Simulation summary

With DFT (r2SCAN), we obtain for monoclinic LiInSi2O6 (Cc, no. 9) an energy of formation of -2.5 eV/atom.

With DFT (r2SCAN), we obtain for orthorhombic RaLuCuSe3 (Cmcm, no. 63) a volume of 26 Å³/atom.